{"formula": "CsPbSn4", "sg": "P6/mmm", "xc": "r2SCAN+rVV10", "net moment [μB/formula unit]": 0.00}
{"formula": "FeMoO4", "sg": "Cmcm, No. 63", "xc": "r2SCAN+U", "net moment [μB/formula unit]": 0.00}
{"formula": "Na2BaSn", "sg": "P6_3/mmc, No. 194", "xc": "r2SCAN+rVV10", "net moment [μB/formula unit]": 0.00}
{"formula": "NaBa2La4Zn14Al6", "sg": "I4/mmm, No. 139", "xc": "r2SCAN+rVV10", "net moment [μB/formula unit]": 0.00}
{"formula": "majindeite (Mg2Mo3O8)", "xc": "DFT-HSE06", "net moment [μB/formula unit]": 0.00}
{"formula": "Fe2PtNi9", "sg": "P4/mmm, No. 123", "xc": "RPBE", "remark": "another spin order may be lower", "net moment [μB/formula unit]": 12.06}
{"formula": "C20H16Br4FeS8Se8", "sg": "P-1, No. 2", "xc": "DFT (LDA)", "remark": "another spin order may be lower", "net moment [μB/formula unit]": 4.75}
{"formula": "VMoSe3Te", "sg": "P3m1, No. 156", "xc": "rVV10", "net moment [μB/formula unit]": 0.90}
{"formula": "W7PoO24", "sg": "P1, No. 1", "xc": "DFT-HSE06", "net moment [μB/formula unit]": 0.00}
{"formula": "Zr36ReAl17C18", "sg": "P-6m2, No. 187", "xc": "DFT-r2SCAN", "remark": "the magnetic order is undecided", "net moment [μB/formula unit]": 0.67}
{"formula": "GaC3NH12", "sg": "R3m, No. 160", "xc": "r2SCAN+rVV10", "net moment [μB/formula unit]": 0.00}
{"formula": "Co2Cu2Ni", "sg": "P1, No. 1", "xc": "DFT-PBEsol", "remark": "another spin order may be lower", "net moment [μB/formula unit]": 3.72}
{"formula": "RbTmO2", "sg": "R-3m", "xc": "DFT-HSE06", "remark": "other calculations of this phase find no net moment", "net moment [μB/formula unit]": 2.0}
{"formula": "Nb3Cu4Ag2", "sg": "I4/mmm, No. 139", "xc": "DFT-r2SCAN", "net moment [μB/formula unit]": 0.00}
{"formula": "USb2", "sg": "Pnma, No. 62", "xc": "AM05", "remark": "another spin order may be lower", "net moment [μB/formula unit]": 2.10}
{"formula": "CsSc2Zr4N7", "sg": "P-6m2", "xc": "r2SCAN+rVV10", "net moment [μB/formula unit]": 0.00}
{"formula": "FeCo2", "sg": "P-3m1, No. 164", "xc": "DFT-r2SCAN", "net moment [μB/formula unit]": 6.70}
{"formula": "KNaNi2O4", "sg": "Cmcm", "xc": "r2SCAN+U", "net moment [μB/formula unit]": 0.00}
{"formula": "Ca3InGeI5", "sg": "P3m1, No. 156", "xc": "optB86b-vdW", "net moment [μB/formula unit]": 0.00}
{"formula": "Y6WO12", "sg": "R-3, No. 148", "xc": "DFT-r2SCAN", "net moment [μB/formula unit]": 0.00}
{"formula": "Mg2CdCo3O6", "sg": "P3m1, No. 156", "xc": "DFT-PBE", "remark": "another spin order may be lower", "net moment [μB/formula unit]": 9.00}
{"formula": "Ca4FeVO8", "sg": "Cmmm, No. 65", "xc": "PBE+U", "net moment [μB/formula unit]": 0.00}
{"formula": "DyBiV2O8", "sg": "I-4m2, No. 119", "xc": "r2SCAN+SOC", "remark": "another spin order may be lower", "net moment [μB/formula unit]": 4.96}
{"formula": "Pt2Pd2Ni5", "sg": "C2/m", "xc": "AM05", "net moment [μB/formula unit]": 5.02}